Simulation summary

Calculations on AgIrF8 (space group P4212) with DFT (PBE) yield a formation energy from the elements of -1.38 eV atom⁻¹.
With r2SCAN meta-GGA, we obtain for MnFeIr4 (space group P4/mmm) a formation energy from the elements of -0.18 eV atom⁻¹.